| Compound | Space group | Case | Method | E$_f$(q = +1, E$_F$ = E$_{VBM}$) [eV] | E$_f$(q = 0, E$_F$ = E$_{VBM}$) [eV] | E$_f$(q = -1, E$_F$ = E$_{VBM}$) [eV] |
|---|---|---|---|---|---|---|
| Zn$_4$Se$_3$S | R3m | N replacing S (NS), in the growth environment that most promotes this defect | r2SCAN with HSE06 band edges | 3.12 | 2.79 | 2.90 |